Ba2PdAu3Ge4 (space group P-4m2) by r2SCAN meta-GGA → resistivity times mean free path along worst axis 41.1 ×10⁻¹⁶ Ω m²
LaPtZnGe2 (space group I-4m2) by r2SCAN meta-GGA → states at the Fermi level per eV per atom of its element (La 5d) 0.39, states at the Fermi level per eV per atom of its element (La 4f) 0.069, states at the Fermi level per eV per atom of its element (Pt 5d) 0.19, states at the Fermi level per eV per atom of its element (Zn 3d) 0.009, states at the Fermi level per eV per atom of its element (Ge 4s) 0.023, states at the Fermi level per eV per atom of its element (Ge 4p) 0.19